Sr2NpMoO6 [P21/c]; r2SCAN+U; conventional cell volume: 285.8 Å³; number of formula units Z: 2; volume per atom: 14.29 Å³